{"compound": "K2BeSe2", "space_group": "Ibam", "method": "hybrid DFT (HSE06)", "calculated least direct gap [eV]": 3.88}